Simulation summary

According to r²SCAN with HSE06 band edges, Brᵢ in RbSbBrF₃ [P1̄, triclinic] (defect formation energy minimized over growth conditions) has a formation energy with Fermi level in mid gap of 1.63 eV.
At the r²SCAN with HSE06 band edges level, Si_Al in Al₂Ru₃Si₃ [P1̄, triclinic] (Wyckoff 2i, x = 0.42, y = 0.67, z = 0.06, growth conditions giving the defect its lowest formation energy) (remark: further charges may be stable) shows a formation energy with Fermi level in mid gap of 0.37 eV.
According to r²SCAN with HSE06 band edges, V_Ag in 3R-ScAgO₂ (chemical potentials set by the host's decomposition products) has a formation energy with Fermi level in mid gap of 0.71 eV.
At the r²SCAN with HSE06 band edges level, N_Sb in half-Heusler PtDySb (defect formation energy minimized over growth conditions) shows a formation energy with Fermi level in mid gap of 4.21 eV.
At the r²SCAN with HSE06 band edges level, interstitial Ca in Ca2Ta2O7 [C2/m] (in the growth that favours it most) (remark: further charges may be stable) shows a formation energy with Fermi level in mid gap of -0.25 eV.
At the r²SCAN+rVV10 with HSE06 band edges level, Sb_Te in PtTeSe₄ [C2/m, monoclinic] (defect formation energy minimized over growth conditions) (remark: further charges may be stable) shows a formation energy with Fermi level in mid gap of 0.04 eV.
At the r²SCAN with HSE06 band edges level, V_Li in β-lithium nitridoborate (4e site at (0.25, 0.51, 0.12), most favorable growth conditions for the defect) (remark: further charges may be stable) shows a formation energy with Fermi level in mid gap of 0.82 eV.
At the r²SCAN with HSE06 band edges level, Si_As in InLi₄AsO₆ [C2, monoclinic] (defect formation energy minimized over growth conditions) (remark: further charges may be stable) shows a formation energy with Fermi level in mid gap of 0.37 eV.
According to r²SCAN with HSE06 band edges, Li on Ca's site in CaP4O11 [Cmce] (in the growth that favours it most) (remark: further charges may be stable) has a formation energy with Fermi level in mid gap of -0.02 eV.
According to r²SCAN+rVV10 with HSE06 band edges, V_S in C₆H₃N₂SBr [P1̄, triclinic] (chemical potentials set by the host's decomposition products) has a formation energy with Fermi level in mid gap of 2.61 eV.
According to r²SCAN with HSE06 band edges, Dy_Bi in Bi₂DyO₄I [P4/mmm, tetragonal] (defect formation energy minimized over growth conditions) has a formation energy with Fermi level in mid gap of 0.56 eV.
At the r²SCAN with HSE06 band edges level, C_O in barium metatantalate [P3̄1m, trigonal] (defect formation energy minimized over growth conditions) (remark: further charges may be stable) shows a formation energy with Fermi level in mid gap of 4.72 eV.
According to r²SCAN with HSE06 band edges, Se_As in CuCaAs [P6₃/mmc, hexagonal] (defect formation energy minimized over growth conditions) has a formation energy with Fermi level in mid gap of 1.92 eV.
At the r²SCAN with HSE06 band edges level, N_O in Ta₃NaO₈ [Ibam, orthorhombic] (lattice site 16k, frac. coords. 0.19 0.36 0.3, growth environment most conducive to this defect) (remark: further charges may be stable) shows a formation energy with Fermi level in mid gap of 2.21 eV.
According to r²SCAN+rVV10 with HSE06 band edges, Rb_In in InRbCs₂P₂ [Ibam, orthorhombic] (defect formation energy minimized over growth conditions) (remark: further charges may be stable) has a formation energy with Fermi level in mid gap of 2.16 eV.
At the r²SCAN+rVV10 with HSE06 band edges level, Sb_Te in rock-salt lead(II) telluride (defect formation energy minimized over growth conditions) shows a formation energy with Fermi level in mid gap of 0.13 eV.